{"compound": "gallium(III) nitride (GaN)", "system": "at 3 GPa", "observed": "GaN (2H, P63mc): electron mobility 900 cm²/(V s) (300 K, donor density 1e16 cm-3); GaN (P63mc) at ambient pressure: electron mobility 900 cm²/(V s) (bulk), electron mobility 1000 cm²/(V s) (bulk); GaN (hexagonal, P63mc) at ambient pressure: hole mobility 10 cm²/(V s) (300 K); GaN (wurtzite, P63mc) at ambient pressure: hole mobility 30 cm²/(V s), hole mobility 30 cm²/(V s) (300 K)", "method": "PBEsol on HSE06 bands+SOC", "direction-averaged μ_e at 300 K [cm²/Vs]": 1557, "basal-plane electron mobility at 300 K [cm²/Vs]": 1636, "electron mobility along the c axis at 300 K [cm²/Vs]": 1401, "orientation-averaged mobility of holes at 300 K [cm²/Vs]": 61.30, "hole mobility in the ab plane at 300 K [cm²/Vs]": 67.08, "out-of-plane (c-axis) hole mobility at 300 K [cm²/Vs]": 49.75}